Within r²SCAN+rVV10, triclinic C30H26F8N4O2 [P-1] is found to have an EFG Vzz (O) of -15.5 ×10²¹ V/m², an asymmetry parameter η of the O EFG tensor of 1, an O quadrupolar coupling magnitude of 9.62 MHz and an O NQR frequency ν_NQR (highest line) of 2.55 MHz. Within r²SCAN+rVV10, hexagonal MoRu3 [P63/mmc] is found to have a V/N of 14 Å3/atom. tetragonal Cs4GeSe4 [P42/nmc] was studied in r²SCAN+rVV10, where its heat of formation equals -1.2 eV per atom. tetragonal Cs2NaNpCl6 [I4/m] was studied in r²SCAN+rVV10, where its basal-plane hole effective mass equals 32 mₑ and its effective mass of holes in the c direction equals 29 mₑ. Within r²SCAN, YNi2Cu4 [I4/mmm] is found to have a DOS near EF (about ±0.2 eV) of 0.476 states/eV per atom. Holes in rhombohedral CdZnTeSe [R3m] was studied in HSE06 + SOC, where its peak relaxation-time-normalized power factor at 300 K equals 4.7 ×10¹⁰ W/(m K² s), its peak relaxation-time-normalized power factor at 600 K equals 15 ×10¹⁰ W/(m K² s) and its peak relaxation-time-normalized power factor at 900 K equals 26 ×10¹⁰ W/(m K² s). Within r²SCAN+rVV10, tetragonal BaCuSnP [P4/nmm] is found to have a CIELAB lightness L* of 72, a CIELAB a* of 11, a b* (CIELAB color) of 14 and a C*ab of 18. Within PBEsol, triclinic Au2SnBi2 [P-1] is found to have a length of lattice vector a of 4.307 Å, a b lattice parameter of 5.733 Å and a c lattice constant of 10.53 Å. triclinic NH4BeCl3 [P1] was studied in r²SCAN+rVV10, where its ⟨V_Bader⟩(N) equals 15.5 Å3, its ⟨V_Bader⟩(H) equals 3.1 Å3, its ⟨V_Bader⟩(Be) equals 1.8 Å3 and its ⟨V_Bader⟩(Cl) equals 30.9 Å3. trigonal Mn2MoS2Se4 [P3m1] was studied in vdW-DF-cx, where its magnetization M equals 0.5 Bohr magnetons per atom. triclinic CoMn2V3(PO4)6 [P1] was studied in r²SCAN+U, where its electron effective mass mn* (density of states) equals 6.0 mₑ, its Nc at 300 K equals 3.7e+20 cm⁻³, its E(next same-spin CB) − E(lowest CB) equals 0.01 eV, its mdh* equals 16 mₑ, its valence-band effective DOS at 300 K equals 1.6e+21 cm⁻³ and its energy separation to the next valence band of the same spin equals 0.19 eV. Within r²SCAN+rVV10, the (100) surface of MgAl2Se4 [I-4] is found to have a surface energy of 0.7 J/m². delafossite CuGaO2 [R-3m] was studied in r²SCAN, where its dimensionless Fröhlich hole–LO-phonon coupling strength equals 1.7 and its Frohlich parameter (electron) equals 0.75. tetragonal NiCu2Zn3 [P4/mmm] was studied in r²SCAN, where its mass density equals 8.69 g/cc. tetragonal YFePdGe2 [I-4m2] was studied in r²SCAN, where its EFG Vzz (Y) equals -1.58 ×10²¹ V/m², its asymmetry parameter η of the Y EFG tensor equals 0.26, its EFG Vzz (Fe) equals -3.96 ×10²¹ V/m², its asymmetry parameter η of the Fe EFG tensor equals 0.31, its EFG Vzz (Pd) equals 1.33 ×10²¹ V/m² and its asymmetry parameter η of the Pd EFG tensor equals 0.35. Within r²SCAN, rhombohedral ScInF6 (01-12) [R-3] (top layer half a plane of F, then 2 F and ScIn, from the bulk band edges) is found to have a conduction band minimum below the vacuum level of 4.2 eV. Within r²SCAN, orthorhombic K2S3O6 [Pnma] is found to have a phonon cutoff frequency of 1273 1/cm, a frequency of the highest longitudinal optical (LO) mode at the Γ point of 1271 1/cm, an average phonon frequency of 416 1/cm, a Debye temperature from the first moment of the phonon density of states of 799 K, a maximum phonon gap width Δω_max of 339 1/cm and a zero-point energy of 77.4 meV/atom. A (100) film of MoAlSb (t ≈ 9 Å, outermost Al atoms replaced with Tl) was studied in HSE06, where its DOS near EF (about ±0.2 eV) equals 0.310 states/eV per atom. Within PBEsol, tetragonal K4OCl2 [I4/mmm] is found to have a me* of 0.45 mₑ. orthorhombic KTiO(AsO4) [Pna21] was studied in r²SCAN+rVV10, where its heat of formation equals -2.4 eV per atom. A V_Zr center in tetragonal BaZrO3 [I4/mcm] was studied in HSE06, where its (3+/4+) level relative to the valence band maximum equals 0.54 eV, its (3+/4+) level's depth below the conduction band minimum equals 4.16 eV, its (4-/0) level relative to the valence band maximum equals 1.45 eV and its (4-/0) level's depth below the conduction band minimum equals 3.25 eV. In3BSb4 [I-42m] was studied in r²SCAN, where its mass density equals 5.819 g/cc, its mean nearest-neighbour distance equals 2.515 Å, its length of lattice vector a equals 6.244 Å, its c lattice constant equals 12.33 Å and its average nearest-neighbor distance at the 4-coordinate B site equals 2.321 Å. Within r²SCAN+rVV10, monoclinic C5H5BrCuN3O2 [P21/c] is found to have a per-atom electron population of the occupied Cu(3d) states of 9.8, a band center ε_3d − E_VBM of occupied Cu states of -1.15 eV, a per-atom electron population of the occupied C(2p) states of 2.4, a band center ε_2p − E_VBM of occupied C states of -6.57 eV, a per-atom electron population of the occupied O(2p) states of 4.3 and a band center ε_2p − E_VBM of occupied O states of -5.12 eV. Ca2In on AlGaN2(0001) was studied in r²SCAN with HSE06 band edges (remark: this method failed its lab check), where its n-type Schottky barrier height equals 1.87 eV and its p-type Schottky barrier height equals 2.32 eV. monoclinic Ca16Mg12Al [Cm] was studied in r²SCAN, where its ⟨V_Bader⟩(Ca) equals 20.3 Å3, its ⟨V_Bader⟩(Mg) equals 46.1 Å3 and its ⟨V_Bader⟩(Al) equals 58.5 Å3. monoclinic CaY2RhO6 [P21/c] was studied in PBEsol+U, where its electronic dielectric constant equals 6.18, its ε_ion equals 16.5, its refr. index equals 2.49, its birefringence equals 0.202, its reflectivity below the band gap equals 0.182 and its electronic part of the polarisability (αel) equals 18.7 Å³ per formula unit. Within r²SCAN, triclinic KAg2GeF8 [P-1] is found to have a mean atoms-in-molecules (AIM) charge on K of 0.90 e, a mean atoms-in-molecules (AIM) charge on Ag of 1.05 e, a mean atoms-in-molecules (AIM) charge on Ge of 2.79 e and a mean atoms-in-molecules (AIM) charge on F of -0.72 e. Within r²SCAN+rVV10 with HSE06 band edges, orthorhombic InPO4 (010)/TiO2 (101) [P42/mnm] is found to have a valence band offset Ev(InPO4) − Ev(TiO2) of -0.995 eV and a conduction band offset Ec(InPO4) − Ec(TiO2) of 0.158 eV. GaSb (110) contacted by NbSi2 was studied in r²SCAN, where its interfacial energy equals 1.53 J/m². Within r²SCAN+rVV10, cubic InP (100) with a cubic NaBr (100) overlayer is found to have a work of separation of 0.511 J/m², a d_min (film–substrate) of 2.94 Å and an interfacial dipole of -1.03 eV. Within r²SCAN+rVV10, HfSnWSe6 [P1] is found to have a heat of formation of -0.8 eV per atom. Within r²SCAN+rVV10, monoclinic BiSc6Te5 [C2/m] is found to have a mean atoms-in-molecules (AIM) charge on Bi of -1.63 e, a mean atoms-in-molecules (AIM) charge on Sc of 1.52 e and a mean atoms-in-molecules (AIM) charge on Te of -1.49 e.